formula  space group  system  method  remark  result
La$_5$Sn$_2$O$_{12}$  C2/m  -  r²SCAN  -  rms vibrational amplitude of O in the a direction at 298 K 0.088 Å; rms displacement of O along the b axis at 298 K 0.084 Å; u$_{rms}$,∥c(O, 298 K) 0.088 Å
Pd3Te2  Cmcm  (001) surface, ending in half a plane of PdTe over Pd  r²SCAN  -  displacement of surface palladium atoms away from the middle of the slab -0.33 Å; displacement of surface tellurium atoms away from the middle of the slab 0.01 Å
W2C  P-31m  -  r²SCAN  -  percentage lattice strain Δa/a at 1% volume dilatation 0.35; % change in c per 1% change in cell volume 0.29
TlCmTe$_2$  R$\bar{3}$m  -  r2SCAN+rVV10  -  closest curium–tellurium separation 3.14 Å; distance between the nearest thallium and tellurium atoms 3.44 Å
NbTeF2  Cmcm  -  r2SCAN+rVV10  -  calculated density 6.20 g/cc; decomposition energy (negative if stable) 123 meV per atom; E$_{coh}$ 4.89 eV per atom
Nb$_3$Mn  Fm$\bar{3}$m  -  r²SCAN  -  interband part of Im ε(ω) at a photon energy of 3 eV 17; interband part of Im ε(ω) at a photon energy of 5 eV 13
RbAgNiCl6  P312  -  HSE06  -  calculated direct band gap 1.40 eV
K$_2$Ce$_2$VS$_6$  C2/m  -  r2SCAN+rVV10  -  mean Bader atomic volume of potassium 21.8 Å^3; mean Bader atomic volume of cerium 18.5 Å^3; mean Bader atomic volume of vanadium 11.0 Å^3; mean Bader atomic volume of sulfur 32.1 Å^3
Co$_2$RhAl$_8$  Immm  -  r²SCAN  -  per-atom electron population of the occupied Co(3d) states 8.1; mean energy of the filled cobalt 3d states measured from the Fermi level -1.85 eV; per-atom electron population of the occupied Rh(4d) states 8.5; mean energy of the filled rhodium 4d states measured from the Fermi level -3.47 eV; per-atom electron population of the occupied Al(3p) states 2.2; mean energy of the filled aluminum 3p states measured from the Fermi level -4.55 eV
KBi2CuS4  Cmc21  Fe on Cu's site  r2SCAN with HSE06 band edges  further charges may be stable  full width at half maximum of the emission band at 300 K for hole capture at charge +1 0.34 eV
Mg$_3$ScZr$_2$  C2/m  neutral Mg vacancy (V$_{\mathrm{Mg}}$) (next to 6 Mg, 4 Sc and 2 Zr), simulation box of 36 atoms  r²SCAN  -  density of states within about 0.4 eV of the Fermi energy 0.906 states/eV per atom
V$_6$Fe$_5$Ni  Immm  -  r²SCAN  -  magnetization 0.089 T; spin polarization at the Fermi level 3 %
Ca$_2$SnSb$_4$  P$\bar{4}$m2  -  r2SCAN+rVV10  -  distance between the nearest tin and antimony atoms 2.87 Å; minimum Sb–Sb interatomic distance 3.06 Å; distance between the nearest calcium and antimony atoms 3.28 Å
Mo$_2$Ni  I4/mmm  -  r²SCAN  -  V$_{zz}$ at the Mo nucleus -2.32 ×10²¹ V/m²; Mo quadrupolar asymmetry parameter η$_Q$ 0.00; absolute value of eQV_zz/h at the molybdenum nucleus 1.23 MHz; highest zero-field quadrupole resonance frequency of the Mo nuclei 0.370 MHz; V$_{zz}$ at the Ni nucleus -1.61 ×10²¹ V/m²; Ni quadrupolar asymmetry parameter η$_Q$ 0.00
Sc$_7$InS$_5$  Cmcm  -  r²SCAN  -  ω$_p$ 2.39 eV; root-mean-square Fermi velocity 2.62 ×10⁵ m/s; ρ·λ 24.6 ×10⁻¹⁶ Ω m²; minimum unscreened plasma frequency 1.93 eV; ħω_p (max) 2.80 eV; best-axis ρλ 17.8 ×10⁻¹⁶ Ω m²
Bi2Mo3O12  P21/c  holes  r2SCAN + SOC  -  peak relaxation-time-normalized power factor at 300 K 6.9 ×10¹⁰ W/(m K² s); peak relaxation-time-normalized power factor at 600 K 12 ×10¹⁰ W/(m K² s); peak relaxation-time-normalized power factor at 900 K 14 ×10¹⁰ W/(m K² s)
Ba3AgBiO6  R-3c  -  r²SCAN  -  V$_{zz}$ at the Ag nucleus -7.59 ×10²¹ V/m²; Ag quadrupolar asymmetry parameter η$_Q$ 0.00; V$_{zz}$ at the Ba nucleus -9.28 ×10²¹ V/m²; Ba quadrupolar asymmetry parameter η$_Q$ 0.35; absolute value of eQV_zz/h at the barium nucleus 53.0 MHz; highest zero-field quadrupole resonance frequency of the Ba nuclei 27.0 MHz
VTl$_2$F$_4$  I4/mmm  +2.4% (001) biaxial strain  r²SCAN  -  magnetic moment 0.43 μ_B/atom
wurtzite gallium(III) nitride  -  Ga-site Ba (Ba$_{\mathrm{Ga}}$)  DD-RSH-CAM  further charges may be stable  photoluminescence linewidth at 300 K for recombination of a conduction-band electron with the defect in charge state 0 0.51 eV
ordered K$_{0.75}$Rb$_{0.25}$Br  Cmmm  -  PET-MAD-S 1.6+D3(BJ) (machine-learned potential)  -  polycrystalline shear modulus in the Voigt-Reuss-Hill approximation 8.98 GPa; VRH-averaged elastic modulus E 22.49 GPa; Voigt-Reuss-Hill Poisson ratio ν$_{VRH}$ 0.253; longitudinal acoustic velocity (polycrystalline average) 3.018 km/s; S-wave velocity of the polycrystalline material 1.736 km/s; Debye temperature from elastic constants 173.2 K
SrRh$_4$As$_2$  P4$_2$/mnm  -  r²SCAN  -  electrical resistivity along the a axis at 300 K 50 μΩ-cm; resistivity parallel to c at 300 K 13 μΩ-cm
hexagonal GST-147  -  -  r2SCAN+rVV10  -  wavenumber of the lowest-lying optical phonon at the Brillouin zone centre (negative if imaginary) 11.25 1/cm
K$_3$BiNp$_2$Se$_6$  C2/m  -  r2SCAN+rVV10  -  mean Bader atomic volume of potassium 21.5 Å^3; mean Bader atomic volume of bismuth 24.1 Å^3; mean Bader atomic volume of neptunium 22.5 Å^3; mean Bader atomic volume of selenium 38.3 Å^3
LaMoO$_4$  Cmcm  -  r2SCAN+U shifted to the HSE06 gap  -  calculated onset–gap separation (E$_{onset}$ − E$_{gap}$) 0.32 eV; threshold energy for direct absorption of 10 per micrometer 3.49 eV; direct optical absorption coefficient α at λ = 589 nm 0.52 per μm; ideal solar cell efficiency for a 0.5 μm thick absorber with direct absorption only 9.7 %
calcium manganate (CaMnO$_3$)  R$\bar{3}$  -  r2SCAN+U  -  V$_{zz}$ at the Ca nucleus 0.27 ×10²¹ V/m²; Ca quadrupolar asymmetry parameter η$_Q$ 0.00; absolute value of eQV_zz/h at the calcium nucleus 0.267 MHz; highest zero-field quadrupole resonance frequency of the Ca nuclei 0.057 MHz; V$_{zz}$ at the Mn nucleus 1.49 ×10²¹ V/m²; Mn quadrupolar asymmetry parameter η$_Q$ 0.00
FePdIrO$_6$  P$\bar{3}$1c  -  r2SCAN+U  -  ω$_p$ 1.59 eV; root-mean-square Fermi velocity 2.03 ×10⁵ m/s; ρ·λ 42.9 ×10⁻¹⁶ Ω m²; minimum unscreened plasma frequency 1.34 eV; ħω_p (max) 1.99 eV; best-axis ρλ 28.4 ×10⁻¹⁶ Ω m²
CoTi$_2$O$_2$(PO$_4$)$_2$  P2$_1$/c  neutral O vacancy (V$_{\mathrm{O}}$), in the oxygen-rich limit, 4e position at fractional coordinates 0.06, 0.75, 0.41  r2SCAN+U  -  E$_{form}$ 4.95 eV
MgRuSn$_4$  I4/mcm  -  r²SCAN  -  unscreened plasma energy of the conduction electrons 2.65 eV; lowest principal unscreened plasma frequency 1.75 eV; energy of the lowest-lying plasmon 15.24 eV; solar absorptance at zero transmittance 42 %; luminous transmittance T$_{lum}$ for a 10 nm thin film 15 %; energy width ΔE of the hyperbolic window 0.07 eV
La$_2$ScSbO$_7$  Imma  free carriers (electrons)  r2SCAN + SOC  -  thermoelectric power at 300 K and a carrier density of 1e+18 cm⁻³ -430 μV K⁻¹; thermoelectric power at 300 K and a carrier density of 1e+19 cm⁻³ -237 μV K⁻¹; thermoelectric power at 300 K and a carrier density of 1e+20 cm⁻³ -83 μV K⁻¹; thermoelectric power at 300 K and a carrier density of 1e+21 cm⁻³ -21 μV K⁻¹
IrRh$_5$Sn$_8$  P$\bar{1}$  -  PBEsol  -  average nearest-neighbor distance around Ir (CN = 8) 2.712 Å
RbFe$_{12}$Si$_{16}$O$_{48}$  C2  -  r2SCAN+U+rVV10  -  calculated density 3.42 g/cc; decomposition energy (negative if stable) 31 meV per atom
Nb2Mo5W5  P2/c  -  HISS  -  calculated band gap 0.00 eV